Computed values

| Crystal | Symmetry | Case | Functional | Remark | Surface formation energy [J/m^2] |
|---|---|---|---|---|---|
| Ca6Ga2O | #14 | (10-1) facet, Ca termination above Ca and Ca | r2SCAN meta-GGA | - | 0.63 |
| Co2FeAu3O6 | C2/m | (100) surface | r2SCAN+U | - | 0.99 |
| BiSnTe4 | P-3m1 | (01-14) surface | r2SCAN meta-GGA | - | 0.26 |
| Co5GeMn6 | #65 | (010) facet, 12.1 Å slab | DFT (PBEsol) | - | 2.78 |
| Co2Ni3Pt5 | #12 | (100) facet, 4.1 Å slab | PBEsol+SOC | - | 2.55 |
| Au5Bi4Cu | #79 | (110) facet, 18.2 Å slab | HISS | doubtful: it includes the strain energy of another functional's geometry | 0.40 |
| Ca5Pt3 | #140 | (211) facet | r2SCAN+rVV10 | - | 0.84 |
| Fe5Ir7 | #65 | (041) facet | r2SCAN meta-GGA | - | 2.50 |
| Cu2DyGe2 | #139 | (103) facet, Cu termination above Ge | r2SCAN meta-GGA | - | 1.06 |
| C40 Si2Ta | - | (0001) facet, Si2Ta termination above Si2Ta | r2SCAN meta-GGA | - | 2.51 |
| Bi7Cl8O8Tl | #99 | (001) facet | r2SCAN+rVV10 | - | 0.20 |
| Sr2TeS | R-3m | (10-14) surface | r2SCAN+rVV10 | - | 0.46 |
| Sn(C2H6)(HF)2F2·2H2O | #1 | (001) facet | r2SCAN+rVV10 | - | 0.16 |
| CsNbO8P2 | #12 | (11-2) facet, 2 O termination above O | r2SCAN meta-GGA | - | 0.61 |
| SnGeF6 | Fm-3m | (100) surface, ending in F over SnGeF4 | r2SCAN meta-GGA | - | 0.10 |
| AgCuGeHgTe4 | #82 | (112) facet | r2SCAN+rVV10 | - | 0.46 |
| LiYMgN2 | P3m1 | (11-20) surface | r2SCAN meta-GGA | - | 1.78 |
| BaBi3Pd5 | #63 | (001) facet | r2SCAN meta-GGA | - | 0.79 |
| Co3MoSi5 | #156 | (11-20) facet, 7.5 Å slab | r2SCAN+rVV10 | - | 2.43 |
| Cl2FrI | #166 | (10-10) facet, 10.9 Å slab | DFT (PBEsol) | - | 0.11 |
| AsBiMgO5 | #2 | (010) facet, O termination above As | r2SCAN meta-GGA | - | 0.83 |
| AsMnNi | #62 | (111) facet | r2SCAN meta-GGA | - | 1.05 |
| Sb2SnTe4 | #166 | (10-14) facet, a half-occupied layer of Sn termination above Te | r2SCAN+rVV10 | - | 0.37 |
| BiInSn | #107 | (100) facet, 7.2 Å slab | HSEsol | doubtful: it includes the strain energy of another functional's geometry | 0.34 |
| CuLu | #63 | (010) facet | r2SCAN meta-GGA | - | 1.13 |
| BaBiO6TeTl | #129 | (112) facet | r2SCAN+rVV10 | - | 0.84 |
| GeNbTa | #62 | (001) facet, 16.9 Å slab | r2SCAN meta-GGA | - | 2.32 |
| Te6TiZr2 | #12 | (10-1) facet, Te termination above Zr | r2SCAN+rVV10 | - | 0.40 |
| Fe6Ge6Sc | #191 | (10-11) facet, 11.3 Å slab | DFT (PBEsol) | not the ground state | 1.76 |
| ErMgAu | P-62m | (11-20) surface | r2SCAN meta-GGA | - | 1.13 |
| RuSc2Zn3 | #166 | (01-12) facet, a half-occupied layer of Zn termination above Sc | r2SCAN meta-GGA | - | 1.63 |
| C7H5LaO7S | #2 | (010) facet, O termination above 2 H | r2SCAN+rVV10 | - | 0.31 |